DFT results

According to r2SCAN, beryllium phosphate (C2/c) has a unit cell volume (52 atoms) of 502.3 Å³ and a volume per atom of 9.660 Å³.
At the PET-MAD-S 1.6 (machine-learned potential) level, MgZnSe2 (R3m) shows a volume of the unit cell (hexagonal axes) of 293.9 Å³ and a number of formula units Z of 3.
According to PBEsol, NbTaAg2O6 (R3) has a unit-cell volume (hexagonal axes) of 359.1 Å³, a number of formula units Z of 3 and a volume per atom of 11.97 Å³.
According to HSE12s+SOC, Al3Sb2Se (Immm) has a conventional cell volume (Z = 2) of 263.1 Å³.
According to HSE06, AuPd2V (P4/mmm) has a unit cell volume (4 atoms) of 59.95 Å³.
At the r2SCAN level, ScNbCo2Bi2 (Pmn21) shows a conventional cell volume (Z = 2) of 227.8 Å³.
According to PBE, TiAl2BaO6 (R-3) has a conventional cell volume (hexagonal axes, 30 atoms) of 416.0 Å³.
According to r2SCAN, GaZn2O2N (P6_3mc) has a volume of the conventional unit cell of 139.7 Å³ and a number of atoms in the cell of 12.